DFT results

With DFT (r2SCAN), we obtain for Al2CrCuIr2Zr2 [#115] an average QTAIM charge of Zr of 1.57 e, an average QTAIM charge of Cr of 0.25 e, an average QTAIM charge of Ir of -2.90 e, an average QTAIM charge of Cu of -0.53 e and an average QTAIM charge of Al of 1.46 e. Calculations on Al2Pt2RhZnZr3 [#38] with DFT (r2SCAN) yield an average QTAIM charge of Zr of 1.72 e, an average QTAIM charge of Rh of -2.76 e, an average QTAIM charge of Pt of -2.65 e, an average QTAIM charge of Zn of -0.12 e and an average QTAIM charge of Al of 1.52 e. With r2SCAN+rVV10, we obtain for AlSr [#194] an average QTAIM charge of Sr of 0.92 e and an average QTAIM charge of Al of -0.92 e. Calculations on AuCaPtSr [#216] with DFT (r2SCAN) yield an average QTAIM charge of Sr of 1.34 e, an average QTAIM charge of Ca of 1.39 e, an average QTAIM charge of Pt of -1.56 e and an average QTAIM charge of Au of -1.17 e.